MACE-MPA-0 (machine-learned potential) gives Cr4PtPd2Ni3 (space group P4mm) (remark: not the ground state) a volume of the conventional unit cell (10 atoms) of 130.6 Å³ and a volume per atom of 13.06 Å³.